Simulation summary

When BaCrSTe (Pmm2) is calculated with DFT-PBEsol (remark: another spin order may be lower), the total magnetic moment is 4.0 μB per formula unit.
We ran DFT (r2SCAN) on Cs2RbNi2F7 (I4/mmm) and found that its total spin moment is 0.00 μB per formula unit.
We ran r2SCAN+rVV10 on CrTiMoO8 (P21/m) and found that its magnetic moment is 0.00 μB/formula unit.
We ran DFT (LDA) on Hf2ZrV2Se10 (C2/m) (remark: another spin order may be lower) and found that its net magnetic moment is 2.24 μB/formula unit.
When TaVSn (I4mm) is calculated with DFT (r2SCAN), the total magnetic moment is 0.00 μB per formula unit.
When jamesonite (Pb4FeSb6S14) is calculated with vdW-DF3-opt2, the net magnetic moment is 0.00 μB per formula unit.
When Be4SbI5 (Pmm2) is calculated with r2SCAN+rVV10, the magnetic moment is 0.00 μB per formula unit.
When Sm2Rh2CdH2 (P4/mbm) is calculated with DFT (r2SCAN) (remark: 4f moments left out), the net magnetic moment is 0.00 μB per formula unit.
We ran DFT (r2SCAN) on Ca2CuO2Cl (R-3m) and found that its net magnetic moment is 0.00 μB per formula unit.
When CuV2O6 (Amm2) is calculated with PBEsol+SOC (remark: another spin order may be lower), the total spin moment is 1.00 μB/formula unit.
We ran LAK on KBaMg3P3 (P4/nmm) and found that its total magnetic moment is 0.00 μB per formula unit.
When cubic HfO2 (Fm-3m) is calculated with DFT-PBE, the total magnetic moment is 0.00 μB/formula unit.
We ran DFT (r2SCAN) on NbO2 (P63/mmc) (remark: the magnetic order is undecided) and found that its total spin moment is 0.00 μB/formula unit.
When HgIn2SnSe2S4 (I41/amd) is calculated with r2SCAN+rVV10, the net magnetic moment is 0.00 μB/formula unit.
We ran DFT-PBE on BaMg2Pt2 (I4/mmm) and found that its net magnetic moment is 0.00 μB per formula unit.
When Sr2MnTl2O6 (I4/mmm) is calculated with DFT (r2SCAN), the total magnetic moment per formula unit is 0.00 μB.
When Ca2La3RuPb3 (P63/mcm) is calculated with DFT (r2SCAN), the total spin moment is 0.00 μB/formula unit.
We ran DFT (r2SCAN) on Co3WN5 (P3m1) and found that its total spin moment is 0.00 μB per formula unit.
When Fe2Co3Pt4 (C2/m) is calculated with DFT (r2SCAN), the magnetic moment is 13.81 μB/formula unit.
We ran DFT (r2SCAN) on TlGaO2 (P41212) and found that its total magnetization per formula unit is 0.00 μ_B.
We ran DFT (r2SCAN) on La6TiVO12 (P-62m) (remark: another spin order may be lower) and found that its magnetic moment is 2.43 μB/formula unit.
When C10H16CdN6NiO2 (C2/c) is calculated with r2SCAN+rVV10, the magnetic moment is 0.00 μB per formula unit.
We ran rSCAN on tau-MnAl (P4/mmm) (remark: other calculations of this phase find no net moment) and found that its total magnetic moment is 2.63 μB/formula unit.
When Cs3Sb2I6Cl3 (C2/c) is calculated with HSEsol, the net moment is 0.00 μB/formula unit.
When Cs6ZnTl6Sn6 (R-3) is calculated with DFT-PBEsol, the net magnetic moment is 0.00 μB/formula unit.
We ran r2SCAN+U on Rb2Cu3FeF12 (P1) and found that its net magnetic moment is 0.00 μB per formula unit.
When CsTl2NbSe4 (I-42m) is calculated with r2SCAN+rVV10, the net moment per formula unit is 0.00 μB.
We ran DFT (r2SCAN) on TiCu4Be (Cmc21) and found that its net magnetic moment is 0.00 μB/formula unit.
We ran DFT (LDA) on Cu2Ni4Pd (Cm) (remark: another spin order may be lower) and found that its magnetic moment per formula unit is 2.0 μB.
When RuCo6Ni (Pm) is calculated with DFT-PBE (remark: another spin order may be lower), the magnetic moment is 10.10 μB/formula unit.
When Li9Mn2P4H (I4/m) is calculated with r2SCAN+rVV10, the net magnetic moment is 0.00 μB/formula unit.
We ran PBE0 on BaY2GeO3N2 (Fmmm) and found that its magnetic moment is 0.00 μB per formula unit.